Computed values

Formula, Space group, Theory, Result
caesium ruthenate, #62, r2SCAN, cell volume V (28 atoms) 634.2 Å³; volume per atom 22.65 Å³
C4Cl4S3, #2, rVV10, cell volume V (22 atoms) 446.8 Å³